C6H12N6O10Zn (P-1, No. 2) by r²SCAN+rVV10 and r²SCAN => Froehlich coupling parameter of the electron polaron 13.1, effective LO phonon energy ħω_LO 38 meV
B1 calcium polonide by r²SCAN+rVV10 and r²SCAN => Froehlich coupling parameter of the electron polaron 0.955, conduction-band polaron binding energy 24 meV, electron-polaron mass m_pol 0.43 m_e, hole–LO-phonon Fröhlich coupling αh 0.954, polaron binding energy Ep (holes) 24 meV, hole polaron effective mass 0.60 m_e
NaH6TeO6F (R3) by r²SCAN+rVV10 and r²SCAN => Froehlich coupling parameter of the electron polaron 2.94, conduction-band polaron binding energy 221 meV, electron-polaron mass m_pol 1.3 m_e, hole–LO-phonon Fröhlich coupling αh 11.8, effective LO phonon energy ħω_LO 72 meV
SrNb2O6 (C2/m) by DFT (r2SCAN) => Froehlich coupling parameter of the electron polaron 3.38, conduction-band polaron binding energy 240 meV, electron-polaron mass m_pol 3.3 m_e, hole–LO-phonon Fröhlich coupling αh 3.76, polaron binding energy Ep (holes) 287 meV, effective LO phonon energy ħω_LO 70 meV
ScAl2CON (R-3m) by DFT (r2SCAN) => Froehlich coupling parameter of the electron polaron 1.68, conduction-band polaron binding energy 134 meV, effective LO phonon energy ħω_LO 78 meV
Al2 Ca1 N6 Si2 Sr1 (P1, No. 1) by DFT (r2SCAN) => Froehlich coupling parameter of the electron polaron 2.90, conduction-band polaron binding energy 221 meV, electron-polaron mass m_pol 4.0 m_e, hole–LO-phonon Fröhlich coupling αh 2.62, polaron binding energy Ep (holes) 195 meV, hole polaron effective mass 2.8 m_e
Mo2 O9 Sb1 Y1 (C2/c, No. 15) by DFT (r2SCAN) => Froehlich coupling parameter of the electron polaron 4.13, conduction-band polaron binding energy 236 meV, hole–LO-phonon Fröhlich coupling αh 9.06, effective LO phonon energy ħω_LO 54 meV
Ag1 Al1 S1 Te1 (Cc, No. 9) by r²SCAN+rVV10 and r²SCAN => Froehlich coupling parameter of the electron polaron 0.346, conduction-band polaron binding energy 12 meV, electron-polaron mass m_pol 0.19 m_e, hole–LO-phonon Fröhlich coupling αh 0.603, polaron binding energy Ep (holes) 21 meV, hole polaron effective mass 0.50 m_e
orthorhombic antimony selenide (Pnma, No. 62) by r²SCAN+rVV10 and r²SCAN => Froehlich coupling parameter of the electron polaron 1.06, conduction-band polaron binding energy 18 meV, electron-polaron mass m_pol 0.48 m_e, hole–LO-phonon Fröhlich coupling αh 1.30, polaron binding energy Ep (holes) 23 meV, hole polaron effective mass 0.85 m_e
α-dibismuth trimolybdenum dodecaoxide by DFT (r2SCAN) => Froehlich coupling parameter of the electron polaron 5.04, conduction-band polaron binding energy 266 meV, hole–LO-phonon Fröhlich coupling αh 3.75, polaron binding energy Ep (holes) 193 meV, effective LO phonon energy ħω_LO 49 meV
zinc sulfide (P3m1, No. 156) by DFT (r2SCAN) => Froehlich coupling parameter of the electron polaron 0.527, conduction-band polaron binding energy 22 meV, electron-polaron mass m_pol 0.21 m_e
Al1 Au1 Se2 (Ibam, No. 72) by r²SCAN+rVV10 and r²SCAN => Froehlich coupling parameter of the electron polaron 0.240, conduction-band polaron binding energy 10 meV, electron-polaron mass m_pol 0.30 m_e, hole–LO-phonon Fröhlich coupling αh 0.257, polaron binding energy Ep (holes) 11 meV, hole polaron effective mass 0.32 m_e